langasite-type Pb<sub>3</sub>Mn<sub>3</sub>(TeO<sub>6</sub>)(PO<sub>4</sub>)<sub>2</sub>; HSE06 hybrid DFT; largest absolute integrated magnetization in any Mn atomic sphere 4.08 μ_B
MnGaSi [#139], +2% biaxial strain in the (001) plane, other dimensions held; r2SCAN meta-GGA; frequency of the lowest Γ-point optical mode (negative values denote imaginary frequencies) 87.18 cm^-1
FeCo<sub>2</sub>B [#62], (0 1 0) surface, 6.5 Å film; PBEsol+DMFT; largest long-lived d-shell local moment in the paramagnetic state 1.890 μ_B; largest instantaneous d-shell moment m<sub>inst</sub> 2.387 μ_B
amorphous Hf<sub>22.7</sub>Si<sub>10.7</sub>O<sub>66.7</sub>; r2SCAN+rVV10 (remark: a learned potential made the glass; this method failed its lab check; its conductivities tend to be low); κ at 300 K in the Allen-Feldman model 0.687 W/(m·K); 300 K thermal diffusivity 0.301 mm²/s
ZnGa<sub>4</sub>GeN<sub>6</sub> [#8], Sn<sub>Ga</sub> center (site 1 of 2), 1 in 12; PET-OMat-S (machine-learned potential); substitution energy E<sub>sub</sub> 1.96 eV
Tl4Nb4O13 [F-43m]; r2SCAN meta-GGA; total magnetic moment per atom 0.10 μB/atom
RhPdAg4 [Pmmm]; r2SCAN meta-GGA; heat of formation 0.08 eV per atom
ZnInON [#26], holes; r2SCAN + SOC (remark: The undoped crystal's own electrons and holes change the coefficient by 10 μV/K or more up to 10¹⁸ per cm³ at 300 K, up to 10¹⁹ at 600 K and up to 10²⁰ at 900 K, and the second set's often at heavier doping and lower temperature too. Those values, of which some even have their sign reversed, hang on the gap, and on giving electrons and holes the same relaxation time. r2SCAN usually makes a gap too narrow. HSE06 gives these bands a gap of 1.10 eV); thermopower S with 1e+18 carriers/cm³ at 600 K -99 uV/K; thermopower S with 1e+19 carriers/cm³ at 600 K 137 uV/K; thermopower S with 1e+20 carriers/cm³ at 600 K 298 uV/K; thermopower S with 1e+21 carriers/cm³ at 600 K 135 uV/K
amorphous indium-germanium-tellurium-selenium (13 at.% In, 10 at.% Ge, 16 at.% Te and 61 at.% Se); r2SCAN+rVV10 (remark: a learned potential made the glass; this method failed its lab check; its conductivities tend to be low); k<sub>AF</sub> (T = 600 K) 0.146 W/(m·K)
Mg<sub>3</sub>Ir<sub>2</sub>PtIn<sub>3</sub> [#189]; r2SCAN meta-GGA; K<sub>0</sub> 117 GPa
ordered GeSe<sub>0.5</sub>S<sub>1.5</sub> [#8], electrons; r2SCAN + SOC; thermopower S with 1e+18 carriers/cm³ at 600 K -520 uV/K; thermopower S with 1e+19 carriers/cm³ at 600 K -324 uV/K; thermopower S with 1e+20 carriers/cm³ at 600 K -146 uV/K; thermopower S with 1e+21 carriers/cm³ at 600 K -62 uV/K
MgP<sub>2</sub> [#14]; HSE06 hybrid DFT; calculated VBM–CBM gap 1.47 eV
Ru<sub>2</sub>NbAl [#123]; r2SCAN meta-GGA; reflectance (λ = 450 nm) 54 %; reflectance (λ = 550 nm) 56 %; reflectance (λ = 633 nm) 55 %; reflectance (λ = 650 nm) 55 %
MnCo<sub>3</sub>Pd [#44]; PBEsol+DMFT; largest long-lived d-shell local moment in the paramagnetic state 1.822 μ_B; largest instantaneous d-shell moment m<sub>inst</sub> 2.676 μ_B; quasiparticle mass renormalization 2.448
CuInS<sub>2</sub>(110) (I-42d)/GaAs(110) (F-43m); HSE06 hybrid DFT; valence band offset (CuInS<sub>2</sub> relative to GaAs) -0.48 eV
Mo<sub>5</sub>Cr<sub>11</sub> [#6]; r2SCAN meta-GGA; total magnetic moment per atom 0.01 μB/atom
Sr<sub>2</sub>SnSe<sub>4</sub> [#40]; r2SCAN meta-GGA; total magnetic moment per atom 0.00 μB/atom
LaPdPt2Ga2 [P-3m1]; r2SCAN meta-GGA; K<sub>0</sub> 127 GPa
Sc<sub>2</sub>Mg<sub>2</sub>Zn [#139]; r2SCAN meta-GGA; avg. Bader charge (Sc) 1.18 e; avg. Bader charge (Mg) -0.30 e; avg. Bader charge (Zn) -1.76 e
Ta<sub>2</sub>C(0001) (P-3m1)/MgB<sub>7</sub>(001) (Imma) interface; r2SCAN+rVV10 with HSE06 band edges (remark: this method failed a lab check: a barrier's change between two metals on one substrate); electron injection barrier 0.68 eV; hole injection barrier 1.48 eV
Ba<sub>2</sub>Rh<sub>5</sub>Sn<sub>4</sub> [#69]; r2SCAN meta-GGA; bare Drude plasma energy 2.96 eV; smallest principal Drude plasma energy ħω_p 1.78 eV; lowest plasmon frequency 11.36 eV; localised surface plasmon Q factor (−ε<sub>1</sub>/ε<sub>2</sub>) for 633 nm light 0.04; percentage of solar radiation absorbed by an opaque slab 46 %; T<sub>lum</sub> (film thickness 10 nm) 36 %
La<sub>2</sub>N [#186]; r2SCAN meta-GGA; heat of formation -1.04 eV per atom
Ba<sub>4</sub>Al<sub>6</sub>O<sub>12</sub>Se [#217]; DFT (PBEsol); V/N 18.8 Å³ per atom
MoS<sub>2</sub>(0001) (R3m) on a Cu<sub>2</sub>HgSiTe<sub>4</sub>(103) (I-42m) substrate; r2SCAN+rVV10; work per unit area to separate the interface into two free surfaces 0.28 J/m^2; minimum interfacial distance 2.28 angstrom; potential step due to the interface dipole -0.07 eV